First-principles data

NpInFeO<sub>6</sub> (P4<sub>2</sub>nm, tetragonal) was studied in r²SCAN+U, where its hull distance equals 15 meV per atom, its ρ equals 7.43 g/cm^3 and its SOC-corrected formation energy equals -2.399 eV/atom. LiK<sub>3</sub>As<sub>2</sub>O<sub>7</sub> (C222<sub>1</sub>, orthorhombic) was studied in r²SCAN, where its hull distance equals 0.0 meV per atom, its cohesive energy equals 4.17 eV/atom and its ρ equals 3.15 g/cm^3. Within r²SCAN, ScP<sub>2</sub>O<sub>7</sub> (P2<sub>1</sub>, monoclinic) is found to have a hull distance of 125 meV per atom, a cohesive energy of 5.64 eV/atom and a ρ of 2.44 g/cm^3. Within r²SCAN+rVV10, HfTlS<sub>2</sub>Cl (P2<sub>1</sub>/m, monoclinic) is found to have a hull distance of 7 meV per atom, a cohesive energy of 4.86 eV/atom, a ρ of 6.23 g/cm^3 and a SOC-corrected formation energy of -1.526 eV/atom. Ce<sub>2</sub>SrBaO<sub>6</sub> (P2<sub>1</sub>/m, monoclinic) was studied in r²SCAN, where its hull distance equals 21 meV per atom, its cohesive energy equals 6.30 eV/atom and its ρ equals 6.02 g/cm^3. Within r²SCAN+U, FeRb<sub>2</sub>Cl<sub>2</sub>F<sub>2</sub> (C2/m, monoclinic) is found to have a hull distance of 15 meV per atom and a ρ of 3.46 g/cm^3. BaSrMgAs2 (Cmc21) was studied in r²SCAN+rVV10, where its hull distance equals 0.0 meV per atom, its cohesive energy equals 3.72 eV/atom and its ρ equals 4.40 g/cm^3. HgCuTl<sub>2</sub>Cl<sub>6</sub> (C2/m, monoclinic) was studied in r²SCAN+rVV10, where its hull distance equals 14 meV per atom, its cohesive energy equals 2.73 eV/atom, its ρ equals 5.60 g/cm^3 and its SOC-corrected formation energy equals -0.950 eV/atom. InO<sub>2</sub>F<sub>4</sub> (C2/m, monoclinic) was studied in r²SCAN+rVV10, where its hull distance equals 38 meV per atom, its cohesive energy equals 3.33 eV/atom and its ρ equals 4.41 g/cm^3. Within r²SCAN+U, BaNd₂NiO₅ (Immm, #71) (remark: 4f levels left out) is found to have a hull distance of 0.0 meV per atom, a ρ of 7.00 g/cm^3 and a net moment of the non-4f electrons of 0.00 μB per formula unit. C<sub>6</sub>H<sub>16</sub>Cl<sub>2</sub>N<sub>2</sub>O<sub>3</sub> (P2<sub>1</sub>, monoclinic) was studied in r²SCAN+rVV10, where its hull distance equals 155 meV per atom, its cohesive energy equals 4.09 eV/atom and its ρ equals 1.59 g/cm^3. Co<sub>3</sub>BiRb<sub>2</sub>F<sub>12</sub> (C2/m, monoclinic) was studied in r²SCAN+U, where its hull distance equals 48 meV per atom, its ρ equals 4.56 g/cm^3 and its SOC-corrected formation energy equals -2.489 eV/atom. TlRhO2 (P21/m) was studied in r²SCAN+rVV10, where its hull distance equals 15 meV per atom, its cohesive energy equals 4.30 eV/atom, its ρ equals 9.44 g/cm^3 and its SOC-corrected formation energy equals -0.807 eV/atom. Within r²SCAN+U, Pt<sub>2</sub>PdCoO<sub>6</sub> (Cmmm, orthorhombic) is found to have a hull distance of 0.0 meV per atom, a ρ of 9.74 g/cm^3 and a SOC-corrected formation energy of -0.900 eV/atom. Within r²SCAN, ThFr<sub>3</sub>F<sub>7</sub> (Cm, monoclinic) is found to have a hull distance of 4 meV per atom, a ρ of 5.90 g/cm^3 and a SOC-corrected formation energy of -3.622 eV/atom. NiN<sub>2</sub>O<sub>6</sub> (Pa-3, cubic) was studied in r²SCAN+U, where its hull distance equals 0.0 meV per atom and its ρ equals 2.98 g/cm^3. Within r²SCAN+rVV10, K2LiInBi2 (Ibam) is found to have a hull distance of 0.0 meV per atom, a cohesive energy of 2.41 eV/atom, a ρ of 5.17 g/cm^3 and a SOC-corrected formation energy of -0.537 eV/atom. Ag2HgSiSeS3 (Cm) was studied in r²SCAN, where its hull distance equals 29 meV per atom, its cohesive energy equals 3.17 eV/atom, its ρ equals 5.56 g/cm^3 and its SOC-corrected formation energy equals -0.391 eV/atom. HfPdF<sub>6</sub> (Fm-3m, cubic) was studied in r²SCAN, where its hull distance equals 44 meV per atom, its cohesive energy equals 5.00 eV/atom, its ρ equals 4.59 g/cm^3 and its SOC-corrected formation energy equals -3.032 eV/atom. Within r²SCAN+U, Sr<sub>2</sub>CoCmO<sub>6</sub> (P-1, triclinic) (remark: One compound that might be among its lowest competing phases, Co3Cm4O10 (structure by analogy, space group P2_1/c, with 68 atoms in its primitive cell), went uncalculated, so the energy above the hull may be too low) is found to have a hull distance of 38 meV per atom. Within r²SCAN+rVV10, InScPbBr<sub>6</sub> (P312, trigonal) is found to have a hull distance of 44 meV per atom, a cohesive energy of 3.44 eV/atom, a ρ of 4.47 g/cm^3 and a SOC-corrected formation energy of -1.309 eV/atom. Within r²SCAN+rVV10, C16H12CoN2O6 (P21/c) is found to have a hull distance of 214 meV per atom, a cohesive energy of 5.28 eV/atom and a ρ of 1.78 g/cm^3. Within r²SCAN+U, Mn<sub>4</sub>MgO<sub>8</sub> (Pm, monoclinic) is found to have a hull distance of 74 meV per atom and a ρ of 4.52 g/cm^3. Within r²SCAN+rVV10, AgNaRbCl<sub>3</sub> (P2<sub>1</sub>/m, monoclinic) is found to have a hull distance of 44 meV per atom, a cohesive energy of 3.17 eV/atom and a ρ of 3.38 g/cm^3.